First-principles data

With PBEsol+D3(BJ), we obtain for NaLiMgSe2 in P3m1 a unit cell volume (5 atoms) of 104.3 Å³ and a volume per atom of 20.86 Å³.
Calculations on UTe2I2 in C2/m, monoclinic with r2SCAN+rVV10 yield a unit-cell volume (20 atoms) of 773.8 Å³.
With revPBE+D3(BJ), we obtain for In2AlSb3 in P3m1, trigonal a volume of the unit cell (6 atoms) of 194.7 Å³.
Calculations on LiVPd2 in I4/mmm, tetragonal with r2SCAN yield a unit cell volume (Z = 2) of 113.3 Å³.